First-principles data

| Crystal | Symmetry | Functional | Remark | Result |
|---|---|---|---|---|
| Zn(NH3)2Cl2 | Ima2 | r2SCAN+rVV10 | - | unit cell volume (Z = 4) 503.8 Å³; volume per atom 11.45 Å³ |
| Tl2InGaSe4 | I-42m | revTPSS | - | unit-cell volume 429.5 Å³; number of formula units Z 2 |
| rhodium manganese nickel selenide (Rh4MnNiSe12) | P-1 | DFT-PBEsol | - | unit cell volume 326.3 Å³; number of formula units Z 1 |
| zinc mercury tin oxide (ZnHgSn2O6) | R3 | DFT-PBEsol | - | volume of the conventional unit cell (hexagonal axes) 361.2 Å³; number of atoms in the cell 30 |
| neptunium phosphide | P63/mmc | DFT-r2SCAN | doubtful: it relaxed to a cell whose proportions differ from the given one's by over 8% | unit cell volume 100.6 Å³; number of formula units Z 2; volume per atom 25.16 Å³ |
| MoWTe4 | C2/m | rVV10 | - | conventional cell volume (24 atoms) 639.3 Å³; volume per atom 26.64 Å³ |
| Si2GeO6 | C2 | DFT-PBE | - | volume of the conventional unit cell 246.4 Å³; number of formula units Z 2 |
| Fe6CoPt5 intermetallic | P4/mmm | DFT-PBEsol | - | volume of the unit cell 155.8 Å³; number of atoms in the cell 12 |
| Zr6IrAl2 intermetallic | P-62m | DFT-r2SCAN | - | unit-cell volume 187.8 Å³; number of atoms in the cell 9; volume per atom 20.87 Å³ |
| K3Pt4Tl4 intermetallic | I-43m | r2SCAN+rVV10 | - | conventional cell volume (22 atoms) 581.5 Å³ |
| bismuth iron tungsten oxide (BiFeWO6) | Pna21 | r2SCAN+U | - | volume of the conventional unit cell (36 atoms) 441.7 Å³; volume per atom 12.27 Å³ |
| AuInNI | C2 | DFT-PBE | - | unit cell volume 402.4 Å³; number of formula units Z 4 |